Q: What does r²SCAN+rVV10 give for CuAgMnSbS4 in I-4, tetragonal (remark: another spin order may be lower)?
A: The total spin moment per formula unit is 4.06 μB.

Q: What does r²SCAN+rVV10 give for (AsCl3)(AsF3) in Pmn21, orthorhombic?
A: The total spin moment per formula unit is 0.00 μB.

Q: What does LDA (VWN) give for CoPd in R-3m, rhombohedral?
A: The total spin moment per formula unit is 2.18 μB.

Q: What does r2SCAN give for Fe2Al13 in P-1, triclinic?
A: The total spin moment per formula unit is 0.00 μB.

Q: What does optB86b-vdW give for AuSiP in P-6m2, hexagonal?
A: The total spin moment per formula unit is 0.00 μB.

Q: What does r2SCAN give for Ca2ZrO4 in Pbam, orthorhombic?
A: The total spin moment per formula unit is 0.00 μB.

Q: What does r²SCAN+rVV10 give for Na2Ni3As3 in P-6m2, hexagonal?
A: The total spin moment per formula unit is 0.00 μB.

Task: estimate the r²SCAN+rVV10 result for La3SbHO2Cl in P4/nmm, tetragonal.
Answer: total spin moment per formula unit 0.00 μB

Q: What does r2SCAN give for Sc3CoGa5 in Amm2?
A: The total spin moment per formula unit is 0.00 μB.

Q: What does r²SCAN+rVV10 give for Bi8InSe12 in P-3m1, trigonal?
A: The total spin moment per formula unit is 0.00 μB.

Task: estimate the r²SCAN+rVV10 result for CsNaPtAs2 in Cmcm.
Answer: total spin moment per formula unit 0.00 μB

Task: estimate the PBE+U result for RbCo2F5 in Imma.
Answer: total spin moment per formula unit 0.00 μB